## ZnFe₀.₅Cr₁.₅O₄ [Fd3̄m, cubic], chemically disordered alloy
r²SCAN+U results
density: 5.35 g/cm³